Crystal; Space group; System; Functional; Remark; Result
CoLa4Ru; P2_1/c, monoclinic; -; r²SCAN; -; "n(La 5d) per atom summed over filled states 2.1; lanthanum 5d band centre (filled states only, Fermi level at zero) -1.65 eV; n(La 4f) per atom summed over filled states 0.2; lanthanum 4f band centre (filled states only, Fermi level at zero) -1.55 eV; n(Co 3d) per atom summed over filled states 8.0; cobalt 3d band centre (filled states only, Fermi level at zero) -1.57 eV"
Au3In3Sr; Pmmn, orthorhombic; -; r²SCAN; -; "hyperbolic spectral bandwidth Δ(ħω) 0.00 eV; average interband ε₂ between 800 and 2500 nm 48"
Al5Cu3La2; Ibam, orthorhombic; -; r²SCAN; -; ρλ along the worst axis 17.5 ×10⁻¹⁶ Ω m²
La4B2CI5; C2/m; -; HSE; -; calculated E_gap 0.00 eV
hexagonal MoTe2 (0001)/cubic MgSe2 (110); -; -; r2SCAN+rVV10 with HSE06 band edges; -; "VBO (MoTe2 − MgSe2) 0.66 eV; CBO (MoTe2 − MgSe2) -0.79 eV"
Hf2Pd3Sc; Imma, orthorhombic; -; r²SCAN; -; average volume per atom 18.3 A^3/atom
AlCaO6ScSi; C2, monoclinic; hole carriers; r2SCAN with spin–orbit coupling; The holes are so heavy that they may hop rather than move in bands, which the calculation assumes; "absolute Seebeck coefficient S(T = 600 K) at doping level N = 1e+18 cm⁻³ 796 μV K⁻¹; absolute Seebeck coefficient S(T = 600 K) at doping level N = 1e+19 cm⁻³ 598 μV K⁻¹; absolute Seebeck coefficient S(T = 600 K) at doping level N = 1e+20 cm⁻³ 399 μV K⁻¹; absolute Seebeck coefficient S(T = 600 K) at doping level N = 1e+21 cm⁻³ 197 μV K⁻¹"
Ba2Cu15Zn2; R-3m, rhombohedral; -; r²SCAN; -; ρλ along the worst axis 21.5 ×10⁻¹⁶ Ω m²
SnTi2Y; Cmcm, orthorhombic; -; r²SCAN; -; "n(Y 4d) per atom summed over filled states 2.1; yttrium 4d band centre (filled states only, Fermi level at zero) -1.63 eV; n(Ti 3d) per atom summed over filled states 2.9; titanium 3d band centre (filled states only, Fermi level at zero) -1.17 eV; n(Sn 5s) per atom summed over filled states 1.4; tin 5s band centre (filled states only, Fermi level at zero) -7.60 eV"
Ag5Ga7Sr; Imm2, orthorhombic; -; r²SCAN; -; "Bader volume averaged over Sr sites 18.9 Å^3; Bader volume averaged over Ag sites 19.1 Å^3; Bader volume averaged over Ga sites 18.2 Å^3"
amorphous Ge35Se49Te16; -; -; r2SCAN+rVV10; a learned potential made the glass; "density ρ 4.567 g/cm3; E-modulus 19.612 GPa; ⟨CN⟩ 2.700; mean nearest-neighbour bond distance 2.451 angstrom; per-atom formation energy -0.136 eV atom⁻¹"
CuMnO4Pd; Imma, orthorhombic; -; r2SCAN+U; -; "average Cu Bader charge 0.89 e; average Mn Bader charge 1.80 e; average Pd Bader charge 1.41 e; average O Bader charge -1.03 e"
CaSnSr; P6_3/mmc, hexagonal; -; HSE; -; calculated band-gap energy (incl. SOC) 0.00 eV
BKMgO3; P2_13, cubic; at 300 K; r²SCAN; -; "median heat-carrier MFP 14 nm; median group velocity of heat-carrying phonons 2.9 km s⁻¹; median τ_ph (heat carriers) 4.4 ps"
AuInPr; P-62m, hexagonal; -; r²SCAN; -; "unscreened free-electron (Drude) plasma energy 3.08 eV; lowest unscreened intraband plasma energy over electric-field directions 2.22 eV; energy of the lowest-lying plasmon 12.24 eV; solar absorptance α_s (opaque) 43 %; T_lum (film thickness 10 nm) 22 %; hyperbolic spectral bandwidth Δ(ħω) 0.04 eV"
MoPt3; I4/mmm, tetragonal; -; HISS; -; "mean density of states in a window of roughly ±0.2 eV centred on E_F 0.464 states/eV per atom; ⟨v_F⟩ 6.620 10⁵ m/s"